Compound, Symmetry, Case, Functional, Remark, Result, experiment
rhombohedral KNbO3, R3m, -2% biaxial strain in the (10-10) plane, GGA-PBEsol, -, lattice constant c 6.805 Å; mass density 4.758 g/cc; avg. NN distance r_NN 2.069 Å; min. O–1NN distance 1.864 Å; longest O bond length in the first coordination shell 2.191 Å; (10-10) out-of-plane strain 1.998 %, unstrained KNbO3 (Amm2): density 4.64 g/cm³ (298 K)
melt-quenched amorphous Si0.75Ti0.25O2, -, -, r2SCAN+rVV10, a learned potential made the glass, ion-clamped dielectric constant 2.56; ε_static 5.30, -
tetragonal Na5Co2S4Br, I4mm, at T = 300 K, r²SCAN, -, κ_ph ∥ a 1.2 W/(m·K); phonon thermal conductivity along b 1.2 W/(m·K); phonon thermal conductivity parallel to c 2.0 W/(m·K), -
monoclinic SnIBr2, C2/m, -2% biaxial strain parallel to (001), GW (G0W0 from r2SCAN), -, theoretical band-gap energy 4.13 eV, -
SnTe, R3m, electrons, r2SCAN with spin–orbit coupling, "The undoped crystal's own electrons and holes change the coefficient by 10 μV/K or more up to 10¹⁸ per cm³ at 300 K, up to 10¹⁹ at 600 K and up to 10²⁰ at 900 K, and the second set's often at heavier doping and lower temperature too. Those values, of which some even have their sign reversed, hang on the gap, and on giving electrons and holes the same relaxation time. r2SCAN usually makes a gap too narrow. HSE06 gives these bands a gap of 0.23 eV", Seebeck coefficient at 300 K and a carrier concentration of 1e+20 cm⁻³ -84 μV K⁻¹; Seebeck coefficient at 300 K and a carrier concentration of 1e+21 cm⁻³ -60 μV K⁻¹, -
tetragonal ZnGa2Al, P4/mmm, -, r²SCAN, -, average net Bader charge per Zn atom -0.06 e; average net Bader charge per Ga atom -0.34 e; average net Bader charge per Al atom 0.74 e, -
HZO (HfZrO4), Pc, "substitutional Al impurity at the Zr site next to a substitutional Y impurity at the Zr site, ordered alloy structure", PBE0, the host may rearrange around Al_Zr–Y_Zr(+1); the host may rearrange around Al_Zr(+1), "association energy ((Al_{Zr}–Y_{Zr})⁺ formed from Al_{Zr}⁺ + Y_{Zr}⁰, positive = bound) 1.27 eV", -
monoclinic Cu4Al2InBS8, C2, -, r²SCAN, -, cell volume per atom 17.9 Å³ per atom, -
monoclinic VNi4Ga, C2/m, -, r²SCAN, -, partial DOS of V 3d states at E_F per eV and V atom 0.90; partial DOS of Ni 3d states at E_F per eV and Ni atom 0.53; partial DOS of Ga 4s states at E_F per eV and Ga atom 0.086; partial DOS of Ga 4p states at E_F per eV and Ga atom 0.18, -
orthorhombic Ir2In2Ga, Ibam, -, r²SCAN, -, ratio of absorption cross-section to particle volume for a small sphere suspended in water at wavelengths of 400 to 700 nm 17 μm²/μm³; ratio of absorption cross-section to particle volume for a small sphere suspended in water at wavelengths of 700 to 1350 nm 7.2 μm²/μm³, -
cubic Sc4RhGa12, Im-3m, -, r²SCAN, -, spectral reflectance R(λ) at 450 nm 53 %; spectral reflectance R(λ) at 550 nm 56 %; spectral reflectance R(λ) at 633 nm 56 %; spectral reflectance R(λ) at 650 nm 57 %, -
NdCrOS2, C2/m, at 300 K, r²SCAN, -, lattice contribution to the thermal conductivity 8.3 W/(m·K); κ_lat without phonon-isotope scattering 8.5 W/(m·K); lattice thermal conductivity at a crystallite size of 100 nm 5.2 W/(m·K); lattice thermal diffusivity 3.9 mm²/s; isochoric heat capacity Cv 2.12 MJ/(m³ K); mode-heat-capacity-weighted average anharmonic linewidth as a percentage of frequency 0.82, -